First-principles data

r²SCAN run on O2PoY2 in I4/mmm, tetragonal finished: energy above hull = 0.0 meV/atom, cohesive energy = 6.36 eV/atom, density = 7.01 g/cm³, formation energy with spin-orbit coupling = -3.101 eV/atom
r2SCAN+U run on Sr2FeWO6 in P-1 finished: energy above hull = 0.0 meV/atom, density = 6.71 g/cm³
r2SCAN+rVV10 run on C2H3O7PU in P2_1/c, monoclinic finished: energy above hull = 128 meV/atom, cohesive energy = 5.51 eV/atom, density = 4.20 g/cm³, formation energy with spin-orbit coupling = -1.801 eV/atom
r2SCAN+U run on Ca3MnO6Zn in R-3c, rhombohedral finished: energy above hull = 0.0 meV/atom, density = 4.40 g/cm³
r2SCAN+U run on copper oxyselenite (Cu2O(SeO3)) in P2_1/c, monoclinic finished: energy above hull = 0.0 meV/atom, density = 5.08 g/cm³
r2SCAN+rVV10 run on Rb2Ce2VSe6 in C2/m finished: energy above hull = 89 meV/atom, cohesive energy = 4.48 eV/atom, density = 4.71 g/cm³
r²SCAN run on Cu2Ga2SeS3 in C2 finished: energy above hull = 5 meV/atom, cohesive energy = 3.78 eV/atom, density = 4.74 g/cm³
r²SCAN run on YScAu2Sn2 in Pm finished: energy above hull = 10 meV/atom, cohesive energy = 4.48 eV/atom, density = 8.90 g/cm³, formation energy with spin-orbit coupling = -0.926 eV/atom
r²SCAN run on Rb3TaH8 in C2/c finished: energy above hull = 0.0 meV/atom, cohesive energy = 2.68 eV/atom, density = 3.86 g/cm³, formation energy with spin-orbit coupling = -0.275 eV/atom
r2SCAN+U run on Ge2MgO6V in P2_1/c, monoclinic finished: energy above hull = 53 meV/atom, density = 4.54 g/cm³
r²SCAN run on InO8Rb4Y3 in R-3m, rhombohedral finished: energy above hull = 23 meV/atom, cohesive energy = 5.16 eV/atom, density = 5.29 g/cm³
r²SCAN run on Zn3(AsO4)2 in C2/c finished: energy above hull = 0.0 meV/atom, cohesive energy = 4.05 eV/atom, density = 4.52 g/cm³ [lab value: Zn3(AsO4)2 (phase not stated): density = 4.913 g/cm³ (288 K)]
r2SCAN+rVV10 run on BrI2Rh in C2/m, monoclinic finished: energy above hull = 4 meV/atom, cohesive energy = 2.97 eV/atom, density = 5.92 g/cm³, formation energy with spin-orbit coupling = -0.411 eV/atom
r²SCAN run on BaK2O4Rh in I-4m2, tetragonal finished: energy above hull = 7 meV/atom, cohesive energy = 4.26 eV/atom, density = 4.57 g/cm³
r²SCAN run on CoNpS3Tl in Cmcm, orthorhombic finished: energy above hull = 19 meV/atom, cohesive energy = 4.52 eV/atom, density = 6.88 g/cm³, formation energy with spin-orbit coupling = -1.145 eV/atom
r2SCAN+rVV10 run on Re3Se4Cl in P-1 finished: energy above hull = 0.0 meV/atom, cohesive energy = 5.09 eV/atom, density = 8.49 g/cm³, formation energy with spin-orbit coupling = -0.543 eV/atom
r²SCAN run on AlCaO5Ta in P2_1/c, monoclinic finished: energy above hull = 7 meV/atom, cohesive energy = 6.80 eV/atom, density = 5.41 g/cm³, formation energy with spin-orbit coupling = -3.317 eV/atom, cohesive energy with spin-orbit coupling = 6.74 eV/atom
r²SCAN run on Ba2O6PuSc in P-1, triclinic finished: energy above hull = 0.0 meV/atom, cohesive energy = 6.22 eV/atom, density = 7.23 g/cm³, formation energy with spin-orbit coupling = -3.419 eV/atom
r2SCAN+rVV10 run on W3MoSe8 in P-6m2 finished: energy above hull = 1 meV/atom, cohesive energy = 5.05 eV/atom, density = 8.57 g/cm³, formation energy with spin-orbit coupling = -0.630 eV/atom
r²SCAN run on Ce5O13Y2 in R3m, rhombohedral finished: energy above hull = 47 meV/atom, cohesive energy = 6.96 eV/atom, density = 6.48 g/cm³
r²SCAN run on Mn3S4 in P-1, triclinic finished: energy above hull = 21 meV/atom, cohesive energy = 4.03 eV/atom, density = 3.80 g/cm³
r²SCAN run on NaNpO4 in Cmmm finished: energy above hull = 68 meV/atom, cohesive energy = 5.34 eV/atom, density = 6.30 g/cm³, formation energy with spin-orbit coupling = -2.587 eV/atom
r²SCAN run on KAgHfSeS2 in P21/m finished: energy above hull = 9 meV/atom, cohesive energy = 4.44 eV/atom, density = 5.38 g/cm³, formation energy with spin-orbit coupling = -1.348 eV/atom
r²SCAN run on cubic perovskite lanthanum aluminate finished: energy above hull = 0.0 meV/atom, cohesive energy = 6.82 eV/atom, density = 6.54 g/cm³ [lab value: LaAlO3 (pseudocubic perovskite, R-3c): density = 6.51 g/cm³ (single crystal, 298 K)]
r2SCAN+U run on F6MoTl2 in P-3m1, trigonal finished: energy above hull = 0.0 meV/atom, density = 6.84 g/cm³, formation energy with spin-orbit coupling = -2.415 eV/atom
r2SCAN+rVV10 run on Tl2HfCl2F4 in C2/m finished: energy above hull = 104 meV/atom, cohesive energy = 4.68 eV/atom, density = 6.51 g/cm³, formation energy with spin-orbit coupling = -2.679 eV/atom
r²SCAN run on glaserite-type Cr2K3NaO8 finished: energy above hull = 0.0 meV/atom, cohesive energy = 4.52 eV/atom, density = 2.82 g/cm³ [lab value: density = 2.767 g/cm³ (hexagonal)]
r2SCAN+rVV10 run on Ag2Cl8CsNb in P-1, triclinic finished: energy above hull = 91 meV/atom, cohesive energy = 3.40 eV/atom, density = 3.49 g/cm³
r2SCAN+U run on Fe2O7SrTb2 in P4_2/mnm, tetragonal (remark: 4f levels left out) finished: energy above hull = 0.0 meV/atom, density = 7.05 g/cm³, net moment without 4f moments = 0.00 μB per formula unit
r2SCAN+U run on MnO8RuSr4 in Cmmm, orthorhombic finished: energy above hull = 0.0 meV/atom, density = 5.48 g/cm³
r²SCAN run on MoO6PTl in Fddd, orthorhombic finished: energy above hull = 0.0 meV/atom, cohesive energy = 5.20 eV/atom, density = 5.25 g/cm³, formation energy with spin-orbit coupling = -2.046 eV/atom
r2SCAN+U run on F6KTl2V in P2_1/c, monoclinic finished: energy above hull = 0.0 meV/atom, density = 5.78 g/cm³, formation energy with spin-orbit coupling = -2.672 eV/atom